Calculated properties

* amorphous Si87Al13 oxide: r2SCAN+rVV10 (remark: a learned potential made the glass; the cells have voids; this method failed its lab check; its conductivities tend to be low) thermal conductivity (Allen-Feldman, 600 K) 1.13 W m-1 K-1
* a-Si29.4Na5.5Zn1.8O63.3: r2SCAN+rVV10 (remark: a learned potential made the glass; this method failed its lab check; its conductivities tend to be low) thermal conductivity (Allen-Feldman, 600 K) 1.05 W m-1 K-1
* a-Ge–Si–Zn–Ti–O (25.2 at.% Ge, 3.8 at.% Si, 3.4 at.% Zn, 2.1 at.% Ti and 65.5 at.% O): r2SCAN+rVV10 (remark: a learned potential made the glass; this method failed its lab check; its conductivities tend to be low) thermal conductivity (Allen-Feldman, 600 K) 0.693 W m-1 K-1
* a-Zr–Mg–La–O (21.6 at.% Zr, 11 at.% Mg, 5.3 at.% La and 62.1 at.% O): r2SCAN+rVV10 (remark: a learned potential made the glass; this method failed its lab check; its conductivities tend to be low) thermal conductivity (Allen-Feldman, 600 K) 1.11 W m-1 K-1
* a-Si–Al–B–O (20.1 at.% Si, 10.8 at.% Al, 5 at.% B and 64 at.% O): r2SCAN+rVV10 (remark: a learned potential made the glass; this method failed its lab check; its conductivities tend to be low) thermal conductivity (Allen-Feldman, 100 K) 0.447 W m-1 K-1, thermal conductivity (Allen-Feldman, 150 K) 0.627 W m-1 K-1, thermal conductivity (Allen-Feldman, 200 K) 0.754 W m-1 K-1, thermal conductivity (Allen-Feldman, 250 K) 0.847 W m-1 K-1, thermal conductivity (Allen-Feldman, 400 K) 1.01 W m-1 K-1, thermal conductivity (Allen-Feldman, 500 K) 1.07 W m-1 K-1
* amorphous Sn64Ga20Si16 oxide: r2SCAN+rVV10 (remark: a learned potential made the glass; this method failed its lab check; its conductivities tend to be low) thermal conductivity (Allen-Feldman, 100 K) 0.402 W m-1 K-1, thermal conductivity (Allen-Feldman, 150 K) 0.537 W m-1 K-1, thermal conductivity (Allen-Feldman, 200 K) 0.628 W m-1 K-1, thermal conductivity (Allen-Feldman, 250 K) 0.691 W m-1 K-1, thermal conductivity (Allen-Feldman, 400 K) 0.791 W m-1 K-1, thermal conductivity (Allen-Feldman, 500 K) 0.822 W m-1 K-1